Calculated properties

## ScAlSi2 in P-3m1
r2SCAN meta-GGA results
volume of the conventional unit cell (8 atoms): 142.6 Å³

## FeNi₅Al intermetallic in P4/mmm, #123
PET-OMat-S (machine-learned potential) results
remark: not the ground state
volume of the conventional unit cell: 84.84 Å³
number of formula units Z: 1
volume per atom: 12.12 Å³

## HfTiZr₂O₈ (hafnium titanium zirconium oxide) in I4̄2m, #121
DFT (PBEsol) results
volume of the conventional unit cell: 259.9 Å³
number of atoms in the cell: 24
volume per atom: 10.83 Å³

## Sc₂AlBi₃ intermetallic in P6̄m2, #187
DFT (PBEsol) results
volume of the conventional unit cell (Z = 1): 159.3 Å³